Simulation summary

Within r2SCAN+rVV10 with HSE06 band edges, Hf2S(0001) on B(10-11) (remark: this method failed a lab check: a barrier's change between two metals on one substrate) is found to have an electron injection barrier of 1.04 eV and a hole injection barrier of 1.02 eV.
Within r2SCAN with HSE06 band edges, HfC/SiGe(110) (remark: this method failed its lab check) is found to have an electron injection barrier of 0.53 eV and a hole injection barrier of 0.50 eV.